Calculated properties

crystal, symmetry, system, method, remark, result
antiperovskite Mn3SnN, No. 221, -, r2SCAN meta-GGA, -, rigidity modulus 59.7 GPa; E-modulus 147 GPa; negative ratio of transverse to axial strain 0.23; density 7.24 g cm⁻³; B 90.2 GPa; universal elastic anisotropy (AU) 0.17
Al2(CN2)3, No. 167, "nitrogen self-interstitial, at the chemical potentials of the host's decomposition phases", r2SCAN with HSE06 band edges, -, defect formation energy E^f for a mid-gap Fermi level 4.14 eV
alpha-quartz SiO2, P3221, interstitial Pt, DD-RSH-CAM, further charges may be stable, no-phonon line energy for hole trapping by the defect in charge state 0 6.18 eV; emission peak energy for radiative hole capture in charge state 0 4.36 eV; photoluminescence linewidth at 300 K for recombination of a valence-band hole with the defect in charge state 0 0.87 eV
Cu6NbVTe8, No. 111, "cobalt incorporated on the niobium sublattice, defect formation energy minimized over growth conditions", r2SCAN+rVV10 with HSE06 band edges, further charges may be stable, defect formation energy E^f for a mid-gap Fermi level 0.90 eV